Pd-Ag-Bi compound Pd₃AgBi (P2₁/m) / DFT (r2SCAN) / colour parameter L*: 81 / CIE a*: 1 / b* coordinate in CIELAB colour space: 7 / CIELAB chroma: 7
brannerite-type cadmium metavanadate, H interstitial, growth conditions giving the lowest defect formation energy / r2SCAN with HSE06 band edges / formation energy in the +1 charge state with the Fermi level at the valence band maximum: -2.16 eV / formation energy in the 0 charge state with the Fermi level at the valence band maximum: 0.28 eV
Ba-Pd-Pt-Ga compound Ba₂PdPtGa₆ (R-3m) / DFT (r2SCAN) / average interband ε₂ between 800 and 2500 nm: 36
SrCdC2N4 (P2/m) / DD-r2SCANH / calculated bandgap energy: 4.53 eV
weberite-type La₃TaO₇ / hybrid DFT (HSE06) / atomic volume: 15.0 Å^3/atom
ilmenite-type TiSnO₃, absolute temperature 600 K / r2SCAN+rVV10 / cubic-to-harmonic force ratio in percent at classical thermal displacements: 23 / percent of heat-carrying phonon scattering due to four-phonon processes: 12 / Wigner coherence term as a percentage of total κ_L: 11
amorphous HfO₂ with a Ti₃Ni metal gate / r2SCAN with HSE06 band edges (remark: a learned potential made the glass; doubtful) / E_F − E_v at the interface: 4.309 eV
PbAu₂O₅ (lead gold oxide) (P-1) / r2SCAN+rVV10 / calculated bandgap energy: 0.07 eV
CaAuAl₄Ge₂ (calcium gold aluminum germanide) (R-3m), (10-11) face, top layer Ca, then Al and, on the other side, top layer Al, then Ge / DFT (r2SCAN) / average surface energy: 1.16 J m-2 / mean tensile surface stress averaged over in-plane directions: 0.6 N/m
LaRh2Al2 (I4/mmm) / DFT (r2SCAN) / incompressibility: 116 GPa
Ba₅TeSe₄ (Immm), absolute temperature 300 K / r2SCAN+rVV10 / phonon frequency at 50% of cumulative κ_lat (grain size 100 nm): 57 cm^-1 / phonon frequency at 90% of cumulative κ_lat (grain size 100 nm): 93 cm^-1
La3BeSbS7 (P63), at 600 K / DFT (r2SCAN) / a-axis phonon thermal conductivity κ_ph: 0.67 W/m-K / lattice thermal conductivity κ_l in the b direction: 0.67 W/m-K / c-axis phonon thermal conductivity k_ph: 0.80 W/m-K